{"compound": "La3Ni7Cu2", "space_group": "R-3m", "method": "r²SCAN", "energy above the convex hull [meV per atom]": 2, "cohesion energy [eV atom⁻¹]": 4.60, "DOS(E_F) [per eV per atom]": 0.61, "Sommerfeld parameter γ from the bare DOS at E_F [mJ/(mol K²)]": 17.2, "crystallographic density D_x [g/cm3]": 8.62}
{"compound": "ScMg", "space_group": "P4/nmm", "method": "r²SCAN", "energy above the convex hull [meV per atom]": 0.0, "cohesion energy [eV atom⁻¹]": 2.91, "DOS(E_F) [per eV per atom]": 0.59, "Sommerfeld parameter γ from the bare DOS at E_F [mJ/(mol K²)]": 2.80, "crystallographic density D_x [g/cm3]": 2.42}
{"compound": "TaNi6Zn", "space_group": "P4/mmm", "method": "r²SCAN", "energy above the convex hull [meV per atom]": 0.0, "cohesion energy [eV atom⁻¹]": 4.94, "DOS(E_F) [per eV per atom]": 0.52, "Sommerfeld parameter γ from the bare DOS at E_F [mJ/(mol K²)]": 9.76, "crystallographic density D_x [g/cm3]": 10.84, "formation energy with SOC [eV atom⁻¹]": -0.271}
{"compound": "Na2Ca2(CO3)3", "space_group": "Amm2", "method": "r²SCAN", "C_V,m at 50 K [J/(mol K)]": 43, "C_V,m at 100 K [J/(mol K)]": 133, "C_V,m at 200 K [J/(mol K)]": 219, "C_V,m at 298 K [J/(mol K)]": 262, "C_V,m at 600 K [J/(mol K)]": 334, "C_V,m at 1000 K [J/(mol K)]": 370}
{"compound": "YAuIn", "space_group": "P-62m", "method": "r²SCAN", "energy above the convex hull [meV per atom]": 0.0, "cohesion energy [eV atom⁻¹]": 4.18, "DOS(E_F) [per eV per atom]": 0.34, "Sommerfeld parameter γ from the bare DOS at E_F [mJ/(mol K²)]": 2.37, "crystallographic density D_x [g/cm3]": 9.74, "formation energy with SOC [eV atom⁻¹]": -0.898}
{"compound": "MgNiH₃", "space_group": "Pm-3m", "method": "PBEsol+DMFT", "Sommerfeld coefficient γ [mJ/(mol K²)]": 1.510}
{"compound": "Tm2Ru3Ge5", "space_group": "Ibam", "method": "r²SCAN", "energy above the convex hull [meV per atom]": 0.0, "DOS(E_F) [per eV per atom]": 0.14, "Sommerfeld parameter γ from the bare DOS at E_F [mJ/(mol K²)]": 3.4, "crystallographic density D_x [g/cm3]": 9.69}
{"compound": "ordered PdGa₀.₂₅Al₀.₇₅", "space_group": "R3", "method": "r²SCAN", "energy above the convex hull [meV per atom]": 2, "cohesion energy [eV atom⁻¹]": 4.61, "DOS(E_F) [per eV per atom]": 0.25, "Sommerfeld parameter γ from the bare DOS at E_F [mJ/(mol K²)]": 1.20, "crystallographic density D_x [g/cm3]": 8.27}
{"compound": "Au4In2Si", "space_group": "P21/m", "method": "r²SCAN", "energy above the convex hull [meV per atom]": 78, "cohesion energy [eV atom⁻¹]": 3.40, "DOS(E_F) [per eV per atom]": 0.31, "Sommerfeld parameter γ from the bare DOS at E_F [mJ/(mol K²)]": 5.11, "crystallographic density D_x [g/cm3]": 11.97, "formation energy with SOC [eV atom⁻¹]": -0.094}
{"compound": "Ag7SnSe6", "space_group": "R3", "method": "r²SCAN", "energy above the convex hull [meV per atom]": 80, "cohesion energy [eV atom⁻¹]": 2.88, "DOS(E_F) [per eV per atom]": 0.68, "Sommerfeld parameter γ from the bare DOS at E_F [mJ/(mol K²)]": 22.5, "crystallographic density D_x [g/cm3]": 7.09, "formation energy with SOC [eV atom⁻¹]": -0.128}
{"compound": "SmRh₂Si₂", "space_group": "Fmmm", "method": "PBEsol+DMFT", "Sommerfeld coefficient γ [mJ/(mol K²)]": 6.500}
{"compound": "Sc4Ni7Ge6", "space_group": "Im-3m", "method": "r²SCAN", "energy above the convex hull [meV per atom]": 26, "cohesion energy [eV atom⁻¹]": 4.90, "DOS(E_F) [per eV per atom]": 0.67, "Sommerfeld parameter γ from the bare DOS at E_F [mJ/(mol K²)]": 26.9, "crystallographic density D_x [g/cm3]": 7.00}
{"compound": "Ni₃In₂Ge", "space_group": "P6/mmm", "method": "PBEsol+DMFT", "Sommerfeld coefficient γ [mJ/(mol K²)]": 11.142}
{"compound": "CaPd₂Zn₁₀", "space_group": "Fmmm", "method": "r²SCAN", "energy above the convex hull [meV per atom]": 64, "cohesion energy [eV atom⁻¹]": 2.21, "DOS(E_F) [per eV per atom]": 0.35, "Sommerfeld parameter γ from the bare DOS at E_F [mJ/(mol K²)]": 10.8, "crystallographic density D_x [g/cm3]": 7.36}
{"compound": "Ce2PaHfN4", "space_group": "P2/m", "method": "r²SCAN", "energy above the convex hull [meV per atom]": 15, "cohesion energy [eV atom⁻¹]": 6.80, "DOS(E_F) [per eV per atom]": 0.63, "Sommerfeld parameter γ from the bare DOS at E_F [mJ/(mol K²)]": 11.84, "crystallographic density D_x [g/cm3]": 10.56, "formation energy with SOC [eV atom⁻¹]": -1.825}
{"compound": "PtGa", "space_group": "Pnma", "method": "r2SCAN, harmonic", "upper-to-lower edge frequency ratio of the lowest phonon band gap (r2SCAN, 1 if no gap)": 1, "phonon zero-point energy computed with the r2SCAN functional [meV per atom]": 25.3, "S_vib(298 K, r2SCAN) [J/(mol K)]": 77.6}